{"compound": "trigonal WB₂S₄", "space_group": "No. 156", "method": "r2SCAN+rVV10", "net moment [μB/formula unit]": 0.00}
{"compound": "orthorhombic Mn₂Co₃In", "space_group": "No. 65", "method": "GGA-PBEsol", "remark": "another spin order may be lower", "net moment [μB/formula unit]": 8.18}
{"compound": "PoO2", "space_group": "P63/mmc", "method": "r²SCAN", "net moment [μB/formula unit]": 0.00}
{"compound": "tetragonal KGdTe₄", "space_group": "No. 125", "method": "MGGAC", "remark": "other calculations of this phase find no net moment", "net moment [μB/formula unit]": 7.00}
{"compound": "orthorhombic Zn₉S₈", "space_group": "No. 44", "method": "r²SCAN", "net moment [μB/formula unit]": 0.00}
{"compound": "cubic Nb₃Sb₂Te₅", "space_group": "No. 217", "method": "r²SCAN", "net moment [μB/formula unit]": 0.00}
{"compound": "spinel Fe₂GeO₄", "method": "HSE", "net moment [μB/formula unit]": 0.00}
{"compound": "Ba3NiS4", "space_group": "R-3c", "method": "HSE", "remark": "another spin order may be lower", "net moment [μB/formula unit]": 2.0}
{"compound": "triclinic K₃V₅Se₁₀", "space_group": "No. 1", "method": "GGA-PBE", "net moment [μB/formula unit]": 8.00}
{"compound": "RbZnAlP2", "space_group": "I-4m2", "method": "r²SCAN", "net moment [μB/formula unit]": 0.00}
{"compound": "rhombohedral GdGaO₃", "space_group": "No. 167", "method": "r²SCAN", "remark": "other calculations of this phase find no net moment", "net moment [μB/formula unit]": 7.0}
{"compound": "hexagonal SiO₂", "space_group": "No. 194", "method": "r²SCAN", "net moment [μB/formula unit]": 0.00}
{"compound": "Fe4PtMn3", "space_group": "C2/m", "method": "GGA-PBEsol", "remark": "doubtful; another spin order may be lower", "net moment [μB/formula unit]": 1.82}
{"compound": "orthorhombic Cs₂AgCuBr₆", "space_group": "No. 65", "method": "HSEsol", "net moment [μB/formula unit]": 0.00}
{"compound": "trigonal Cs₂SbCl₆", "space_group": "No. 164", "method": "r²SCAN", "net moment [μB/formula unit]": 0.00}
{"compound": "tetragonal GdScSi", "space_group": "No. 139", "method": "r²SCAN", "net moment [μB/formula unit]": 8.06}
{"compound": "Zr3CdC2", "space_group": "P63/mmc", "method": "r²SCAN", "net moment [μB/formula unit]": 0.00}
{"compound": "monoclinic CoCrO(AsO₄)", "space_group": "No. 15", "method": "r2SCAN+U", "net moment [μB/formula unit]": 0.00}
{"compound": "tetragonal TiNbMn₂Co₄", "space_group": "No. 123", "method": "r²SCAN", "net moment [μB/formula unit]": 11.0}
{"compound": "Ca3Ni5In", "space_group": "P-3m1", "method": "GGA-PBE", "net moment [μB/formula unit]": 0.00}
{"compound": "cubic ReNiGe", "space_group": "No. 216", "method": "GGA-PBE", "remark": "another spin order may be lower", "net moment [μB/formula unit]": 1.29}
{"compound": "orthorhombic BaSrAs₃", "space_group": "No. 52", "method": "r2SCAN+rVV10", "net moment [μB/formula unit]": 0.00}
{"compound": "NbTiV2O8", "space_group": "Pm", "method": "WC", "remark": "another spin order may be lower", "net moment [μB/formula unit]": 2.94}
{"compound": "SrMg8Zn4", "space_group": "I4/mmm", "method": "r²SCAN", "net moment [μB/formula unit]": 0.00}